1. BaCaSi4 [P-3m1, #164]: r²SCAN-L unit cell volume 139.0 Å³, number of formula units Z 1
2. Ti2V4MoWSi4 [Cm, #8]: MACE-MPA-0 (machine-learned potential) unit cell volume 330.3 Å³, number of formula units Z 2
3. TaNb2C3 [C2/m]: GGA-PBEsol unit cell volume (24 atoms) 263.8 Å³
4. auricupride (Cu3Au): r²SCANh unit cell volume 52.16 Å³, number of formula units Z 1